Calculated properties

crystal; space group; case; functional; remark; result
yttrium(III) selenide; R-3c, rhombohedral; -; GGA-PBEsol; without LO-TO splitting; ω_max(Γ) 201 cm^-1
film of MoSe2(0001) on ZnTe(110); -; -; r²SCAN+rVV10; -; "W_sep 0.211 J m⁻²; shortest film–substrate distance 3.61 angstrom; dipole potential step across the interface 0.0776 eV"
Pb2HfBaO6; P4mm, tetragonal; -; GGA-PBEsol; -; mean atomic volume 15 Å^3/atom
(110) TiGeF6 surface; P213, cubic; -; r²SCAN; perhaps lowered by a distortion; surface energy γ 0.2 J m⁻²
L10 PtV; -; -; vdW-DF3-opt1; -; "electronic density of states near the Fermi level (within about 0.2 eV) 0.705 states/eV per atom; Fermi-surface average of vF 4.538 10⁵ m/s; intraband plasma frequency ωp (isotropic average) 5.690 eV; basal-plane Drude plasma energy ħω_p 5.810 eV; Drude plasma energy ħω_p along the c axis 5.442 eV; ρ × λ (directional average) 8.324 10⁻¹⁶ Ω m²"
FeEr2Si2; C2/m, monoclinic; -; r²SCAN; -; enthalpy of formation -0.7 eV atom⁻¹
cobalt monoboride; P63/mmc, hexagonal; lattice parameters set to PtB values; HISS; -; frequency of the lowest Γ-point optical mode (negative values denote imaginary frequencies) -556.0 cm^-1
NiCuSr2N2; Pmmm, orthorhombic; -; r²SCAN; -; "electron occupation of the 3d subshell per copper atom 9.6; occupied Cu 3d band centre relative to EF -3.24 eV; electron occupation of the 3d subshell per nickel atom 8.7; occupied Ni 3d band centre relative to EF -2.10 eV; electron occupation of the 2p subshell per nitrogen atom 4.6; occupied N 2p band centre relative to EF -3.39 eV"
Sn4Cu2NbTi; P4mm, tetragonal; -; r²SCAN; -; "modulus of the niobium nuclear quadrupole coupling e²Qq/h 40.1 MHz; highest zero-field quadrupole resonance frequency of the Nb nuclei 6.68 MHz; zz component of the Cu electric-field-gradient tensor in its principal axis system -0.41 ×10²¹ V/m²; η of the EFG at Cu 0.52; modulus of the copper nuclear quadrupole coupling e²Qq/h 2.18 MHz; highest zero-field quadrupole resonance frequency of the Cu nuclei 1.14 MHz"
Ti(0001)/Tl2O(0001) interface; -; -; r²SCAN+rVV10 with HSE06 band edges; this method failed a lab check: a barrier's change between two metals on one substrate; "Ec − EF at the interface -0.234 eV; EF − Ev at the interface 1.20 eV"
Er2Cu9Ti12O36; P-3; -; r²SCAN+U; 4f moments left out; "largest atom-resolved magnetic moment 0.69 Bohr magnetons; magnetic polarization J 0.00 T; ferromagnetic stabilization energy relative to the lowest competing magnetic order -3 meV per magnetic atom"
C18H14BrN; P1, triclinic; -; r²SCAN+rVV10; -; "dNN(C–H) 1.08 angstrom; dNN(C–N) 1.16 angstrom; nearest-neighbour C–C distance 1.34 angstrom; dNN(C–Br) 1.90 angstrom"
InCuSiTe4; I-4, tetragonal; -; r²SCAN and r²SCAN+rVV10; signs depend on the cell's orientation; "ionic contribution to the electro-optic coefficient r41 -1.22 pm/V; ionic contribution to the electro-optic coefficient r63 -0.60 pm/V; ionic contribution to the electro-optic coefficient r51 0.25 pm/V; ionic contribution to the electro-optic coefficient r13 0.34 pm/V"
VCdCl4; C2/m, monoclinic; -; HSE; -; size of the largest magnetic moment inside any vanadium atomic sphere 2.50 Bohr magnetons
cadmium hexacyanoruthenate(II); P-31m, trigonal; -; r²SCAN; -; "shear modulus μ 21.2 GPa; elastic modulus 57.4 GPa; transverse contraction ratio 0.35; volumetric mass density 3.46 g/cm³; bulk modulus B 64.1 GPa; universal elastic anisotropy index 1.2"
Y6GeAs2Te3; C2/m, monoclinic; -; r²SCAN+rVV10; -; DOS at the Fermi level (SOC included) 0.33 per eV per atom